antiperovskite Mn3RhN (Pm-3m), (111) surface, ending in half a plane of N over Mn3Rh / DFT (r2SCAN) / tensile surface stress averaged over directions: 0.8 N/m
silver zinc indium selenide AgZnInSe₃ (#8), (010)-oriented surface, AgZnInSe₃-terminated, with AgZnInSe₃ beneath / r2SCAN+rVV10 / tensile surface stress averaged over directions: 0.5 N/m
(110)-oriented intermetallic Ti₄AlBi₂ surface (#140), terminated by a half-occupied layer of Bi, with 2 Ti beneath / DFT (r2SCAN) / tensile surface stress averaged over directions: 1.1 N/m
SrCu4S3 (Cmcm), (100) surface, ending in SrCu4S3 over SrCu4S3 / DFT (r2SCAN) / tensile surface stress averaged over directions: -0.4 N/m